Simulation summary

At the r2SCAN meta-GGA level, MgZnS2 (Pmc21) (at 300 K) shows a frequency below which heat is carried (50%) of 50 cm-1 and a frequency below which heat is carried (90%) of 128 cm-1.

At the r2SCAN+U level, Rb2KNi2F7 (I4/mmm, No. 139) (T/K = 300) shows a frequency below which heat is carried (50%) of 52 cm-1 and a frequency below which heat is carried (90%) of 226 cm-1.